DFT results

Crystal & Space group & Theory & Remark & Result \\
\hline
ScPt$_8$ & No. 139 & r2SCAN+rVV10 & - & unit-cell volume (18 atoms) 275.4 Å³ \\
Al$_6$Sn$_5$ & No. 167 & MACE-MPA-0 (machine-learned potential) & - & unit-cell volume (hexagonal axes) 1704 Å³; number of atoms in the cell 66 \\
PdPt$_2$Ni$_2$ & No. 44 & DFT (PBEsol) & - & unit-cell volume (Z = 2) 132.8 Å³ \\
SrPa2O6 & I4/mmm & DFT (r2SCAN) & - & unit-cell volume (Z = 2) 247.0 Å³; volume per atom 13.72 Å³ \\
PbAl$_2$O$_4$ & No. 38 & DFT (PBE) & - & unit-cell volume 390.9 Å³; number of formula units Z 4; volume per atom 13.96 Å³ \\
Fe$_2$CoNi & No. 187 & DFT (PBEsol) & - & unit-cell volume 42.75 Å³; number of atoms in the cell 4; volume per atom 10.69 Å³ \\
C$_5$H$_2$NBrCl$_4$ & No. 1 & r2SCAN+rVV10 & - & unit-cell volume 232.1 Å³; number of formula units Z 1 \\
Zr$_2$Ta$_2$O$_9$ & No. 38 & hybrid DFT (HSE06) & - & unit-cell volume 364.3 Å³; number of atoms in the cell 26 \\
Ga2AsSb & P3m1 & HISS & - & unit-cell volume 405.5 Å³; number of formula units Z 4; volume per atom 25.34 Å³ \\
ThPo$_7$O$_{16}$ & No. 225 & DFT (r2SCAN) & - & unit-cell volume (Z = 4) 1309 Å³ \\
LiTiIrSn & No. 216 & hybrid DFT (HSE06) & - & unit-cell volume 243.9 Å³; number of formula units Z 4 \\
Zr$_4$CBi$_4$ & No. 139 & LAK & - & unit-cell volume (18 atoms) 623.4 Å³; volume per atom 34.63 Å³ \\
Y$_6$Pd$_{16}$Al$_7$ & No. 225 & DFT (r2SCAN) & - & unit-cell volume (Z = 4) 2010 Å³ \\
Pd$_2$AuIn & No. 123 & MS1 & - & unit-cell volume (Z = 1) 65.11 Å³ \\
A-La$_2$O$_3$ & - & PET-OMAD-S (machine-learned potential) & doubtful: it relaxed to a cell whose proportions differ from the given one's by over 8% & unit-cell volume 79.20 Å³; number of atoms in the cell 5 \\
LuNiAl4 & Cmcm & DFT (r2SCAN) & - & unit-cell volume 396.2 Å³; number of atoms in the cell 24 \\
K3SbTe3 & R3m & DFT (PBEsol) & - & unit-cell volume (hexagonal axes, 21 atoms) 793.8 Å³ \\
PdNi$_5$B$_2$ & No. 71 & hybrid DFT (HSE06) & - & unit-cell volume 161.6 Å³; number of atoms in the cell 16 \\
Zn2AsBr & R3m & DFT (LDA) & - & unit-cell volume (hexagonal axes, 12 atoms) 280.9 Å³; volume per atom 23.40 Å³ \\
KCuHfTe3 & P21/m & DFT (r2SCAN) & - & unit-cell volume 363.6 Å³; number of formula units Z 2 \\
CrWN$_2$ & No. 166 & DFT (PBEsol) & not the ground state & unit-cell volume (hexagonal axes, Z = 3) 111.8 Å³ \\
Cr$_5$S$_4$ & No. 87 & r2SCAN+rVV10 & not the ground state; doubtful & unit-cell volume (Z = 2) 327.2 Å³ \\
NbW2MoS8 & Pmm2 & PBE+D3(BJ) & - & unit-cell volume (12 atoms) 211.2 Å³ \\
H$_2$HgNCl & No. 51 & r2SCAN+D3(BJ) & - & unit-cell volume 150.0 Å³; number of formula units Z 2 \\
Mn$_2$Co$_3$PtNi$_2$ & No. 25 & hybrid DFT (HSE06) & doubtful: it relaxed to a cell whose proportions differ from the given one's by over 8% & unit-cell volume (Z = 1) 106.0 Å³ \\
Sb$_2$SeBr & No. 166 & r2SCAN+rVV10 & - & unit-cell volume (hexagonal axes, 24 atoms) 749.0 Å³ \\
K$_2$ThO$_3$ & No. 15 & DFT (r2SCAN) & - & unit-cell volume (48 atoms) 892.3 Å³ \\
PtAl3 & P21/m & DFT (LDA) & - & unit-cell volume (Z = 2) 122.5 Å³; volume per atom 15.31 Å³ \\
MoAl$_2$Cu & No. 47 & DFT (PBEsol) & - & unit-cell volume (4 atoms) 55.82 Å³ \\
GaAlSe3 & Cm & DFT (PBE) & - & unit-cell volume (20 atoms) 475.6 Å³; volume per atom 23.78 Å³ \\
WNi$_3$ & No. 59 & hybrid DFT (HSE06) & - & unit-cell volume 91.88 Å³; number of formula units Z 2 \\
W$_2$Ru$_2$Cu$_3$Ni & No. 65 & DFT (PBEsol) & - & unit-cell volume 205.5 Å³; number of formula units Z 2 \\